Calculated properties

Task: estimate the r2SCAN+rVV10 result for C-terminated tungsten carbide-structured WC(0001) covered by Al3Sc(111).
Answer: metal–substrate distance 1.10 Å

Task: estimate the r2SCAN with HSE06 band edges result for interstitial H in orthorhombic CdBeS2 [Pna21] (at the defect's most favorable μ limit).
Answer: charge-state +1 formation energy (EF at the VB maximum) 0.18 eV and charge-state -1 formation energy (EF at the VB maximum) 4.58 eV

Task: estimate the DFT (r2SCAN) result for hexagonal Hf4C2TeS [P-6m2].
Answer: L* value 74, a* 3, yellowness (b*) 11 and chroma (C*ab) 11

Task: estimate the DFT (r2SCAN) result for hexagonal HfTi3B8 [P6/mmm].
Answer: E_f -1.09 eV/atom

Q: What does DFT (r2SCAN) give for a neutral Pd vacancy in tetragonal SrPdF4 [I4/mcm] (palladium chemical potential at its upper limit)?
A: The formation enthalpy is 2.68 eV.

Q: What does hybrid DFT (HSE06) give for La3Ga2CrO9 [P-3m1]?
A: The maximum absolute site-projected moment within Cr spheres is 2.37 μ_B.

Task: estimate the SevenNet-l3i5 (machine-learned potential) result for trigonal SnPb3STe3 [P3m1].
Answer: volume per atom 41.3 A^3/atom

Task: estimate the r2SCAN+rVV10 result for amorphous Hf0.55Ta0.45O2.225 (remark: a learned potential made the glass).
Answer: mass per unit volume 8.65 g/cc